First-principles data

Crystal & Space group & Functional & Volume per atom [Å³/atom] \\
\hline
FeCoB & Pnma & r2SCAN & 9.1 \\